Computed values

## ReB3 (R-3m)
LAK results
unit cell volume (hexagonal axes, 24 atoms): 220.9 Å³

## PNbO4 (Pna21, no. 33)
GGA-PBEsol results
cell volume V (Z = 4): 312.0 Å³